Simulation summary

ZnAl2GeN4 (Pmn21), temperature: 300 by Boltzmann equation in r2SCAN → average κL (r2SCAN, 300 K) 71.5 W m⁻¹ K⁻¹, minimum principal component of κph(300 K) from the BTE at the r²SCAN level 63.34 W m⁻¹ K⁻¹, max/min LTC anisotropy at 300 K (DFT-r2SCAN + BTE) 1.20, average phonon broadening relative to mode frequency at 300 K from the BTE with the r2SCAN functional 0.44 %, off-diagonal share of the lattice thermal conductivity at 300 K from r2SCAN Boltzmann transport 0.22 %
3R-AlCuO2, temperature: 300 by Boltzmann equation in r2SCAN → average κL (r2SCAN, 300 K) 61.3 W m⁻¹ K⁻¹, minimum principal component of κph(300 K) from the BTE at the r²SCAN level 55.96 W m⁻¹ K⁻¹, average phonon broadening relative to mode frequency at 300 K from the BTE with the r2SCAN functional 1.72 %, off-diagonal share of the lattice thermal conductivity at 300 K from r2SCAN Boltzmann transport 0.25 % [experiment: thermal conductivity 3.5 W/(m K) (delafossite, 298 K)]
rhombohedral O8V2Zn3 (R-3m), temperature: 300 by Boltzmann equation in r2SCAN → average κL (r2SCAN, 300 K) 3.3 W m⁻¹ K⁻¹, minimum principal component of κph(300 K) from the BTE at the r²SCAN level 2.89 W m⁻¹ K⁻¹, max/min LTC anisotropy at 300 K (DFT-r2SCAN + BTE) 1.46, average phonon broadening relative to mode frequency at 300 K from the BTE with the r2SCAN functional 4.75 %, off-diagonal share of the lattice thermal conductivity at 300 K from r2SCAN Boltzmann transport 14.49 %